DFT results

compound	symmetry	system	theory	remark	result	lab value
intermetallic LaNiBi	F-43m	(110) slab, 7.0 Å film	HSEsol	doubtful: it includes the strain energy of another functional's geometry	specific surface energy 1.08 J/m^2	-
platinum rhodium tin oxide (PtRhSnO6)	P4_2nm	119Sn Mössbauer spectrum	r2SCAN meta-GGA	-	isomeric shift of Sn referred to CaSnO3 or SnO2 0.20 mm/s; Sn quadrupole splitting -0.67 mm/s; main component Vzz of the EFG tensor at Sn 7.87 ×10²¹ V/m²; asymmetry parameter η of the Sn EFG tensor 0.37	-
holmium copper silicide (Ho3Cu4Si4)	Immm	-	r2SCAN meta-GGA	-	holmium 5d occupation number per atom 2.4; barycentre of the filled part of the Ho 5d band referenced to the Fermi energy -2.84 eV; copper 3d occupation number per atom 9.7; barycentre of the filled part of the Cu 3d band referenced to the Fermi energy -3.49 eV; silicon 3p occupation number per atom 3.2; barycentre of the filled part of the Si 3p band referenced to the Fermi energy -3.00 eV	-
scandium platinum germanide (Sc4PtGe3)	Pmm2	-	HSE06 hybrid DFT	-	calculated VBM–CBM gap 0.00 eV	-
ZrSe3 (zirconium triselenide)	P2_1/m	-	HSE06+D3(BJ)	-	calculated largest energy gap near the Fermi level 0.728 eV; calculated highest occupied to lowest unoccupied eigenvalue gap 0.728 eV	optical gap 1.2 eV (ZrSe3 type, optical absorption)
yttrium gold antimonide (YAuSb2)	P4/nmm	-	r2SCAN meta-GGA	-	λ_dip (reflectance) 690 nm; reflectance at the local minimum of the reflection spectrum 55 %	-
scandium manganese germanide (ScMnGe)	P-62m	-	optB88-vdW	-	net magnetic moment μ 0.82 μ_B/atom	-
high-barium disilicate	-	-	r2SCAN meta-GGA	-	mean Ba on-site force constant 84 N/m; mean Si on-site force constant 773 N/m; mean O on-site force constant 345 N/m	-
Sc2PtCu2	Immm	-	r2SCAN meta-GGA	-	ε′(633 nm) -3.6; ε″(633 nm) 16	-
intermetallic BaScGa2	P4/mmm	-	r2SCAN meta-GGA	-	density of states at the Fermi level 0.69 per eV per atom	-
Sc3Ti2NbN6	C2/m	-	r2SCAN meta-GGA	-	shear modulus G 184 GPa; Young's modulus 446 GPa; Poisson's ratio ν 0.21; mass density 5.37 g/cm^3; hydrostatic bulk modulus 259 GPa; universal elastic anisotropy index 0.05	-
manganese palladium oxide (Mn3PdO8)	R-3m	at 600 K	r2SCAN+U+rVV10	-	median group velocity of heat-carrying phonons along the direction of highest thermal conductivity 3.7 km/s; median phonon scattering time for heat-carrying modes in the direction of best heat conduction 8.8 ps	-
bismuth ruthenium oxide (BiRuO4)	Pc	at 600 K	r2SCAN meta-GGA	-	ω at 50% κph accumulation (100 nm grains) 66 cm⁻¹; ω at 90% κph accumulation (100 nm grains) 333 cm⁻¹	-
francium calcium phosphide (FrCaP)	P4/nmm	-	HSE06 hybrid DFT	-	calculated direct band gap 2.37 eV; bandgap calculated with spin–orbit coupling (SOC) 2.06 eV; calculated lowest direct energy gap with spin–orbit effects 2.33 eV	-
Ba7Pd(BO3)6	R-3	-	r2SCAN meta-GGA	-	Pugh's ductility index (B/G) 2.31; longitudinal sound velocity vL 4.72 km/s; S-wave velocity VS 2.47 km/s; average speed of sound 2.76 km/s; θD 336 K; κph,min 0.90 W m⁻¹ K⁻¹	-
HoZnPO	P4/nmm	-	HSE06 hybrid DFT	4f levels left out	calculated VBM–CBM gap 1.99 eV	-